[r2SCAN meta-GGA] monoclinic TaZr5C6 (C2/m, no. 12): volume of the conventional unit cell (Z = 2) = 304.3 Å³
[SevenNet-l3i5 (machine-learned potential)] triclinic Ga3InLa4O12 (P-1, no. 2): volume of the conventional unit cell = 256.7 Å³, number of formula units Z = 1
[GGA-PBEsol] orthorhombic YK2Te2F (Cmmm, no. 65): volume of the conventional unit cell = 365.2 Å³, number of atoms in the cell = 12
[AM05] trigonal Bi2AgPt (P-3m1, no. 164): volume of the conventional unit cell = 95.55 Å³, number of formula units Z = 1
[HSE06 hybrid DFT] tetragonal GaInCu2Te4 (I-42m, no. 121): volume of the conventional unit cell = 464.9 Å³, number of formula units Z = 2
[rev-vdW-DF2] rhombohedral InBi3Se6 (R3m, no. 160): volume of the conventional unit cell (hexagonal axes) = 844.2 Å³, number of atoms in the cell = 30
[r2SCAN meta-GGA] tetragonal Pd4P (P-421c, no. 114): volume of the conventional unit cell (10 atoms) = 146.4 Å³
[r2SCAN+rVV10] tetragonal AlZn4Sc5 (P4/mmm, no. 123): volume of the conventional unit cell = 184.5 Å³, number of atoms in the cell = 10
[SCAN] hexagonal Cs3As (P63cm, no. 185): volume of the conventional unit cell = 1138 Å³, number of formula units Z = 6
[r2SCAN+rVV10] RhHgCd (Pmmm): volume of the conventional unit cell (Z = 1) = 61.74 Å³
[optB86b-vdW] orthorhombic NbON (Pca21, no. 29): volume of the conventional unit cell (Z = 4) = 125.4 Å³
[PET-OMAD-S+D3(BJ) (machine-learned potential)] orthorhombic CdLi2GeSe2Te2 (Aem2, no. 39): volume of the conventional unit cell = 828.7 Å³, number of formula units Z = 4, volume per atom = 25.90 Å³
[r2SCAN+U] Mg30ZnNiO32 (P4/mmm): volume of the conventional unit cell = 595.2 Å³, number of atoms in the cell = 64
[LAK] HfZrN2 (P-6m2): volume of the conventional unit cell (4 atoms) = 48.38 Å³
[r2SCAN+rVV10] tetragonal Sn2Hg (I4/mmm, no. 139): volume of the conventional unit cell = 158.1 Å³, number of formula units Z = 2, volume per atom = 26.35 Å³
[r2SCAN meta-GGA] rhombohedral CoFe3Y2 (R-3m, no. 166): volume of the conventional unit cell (hexagonal axes, Z = 3) = 295.7 Å³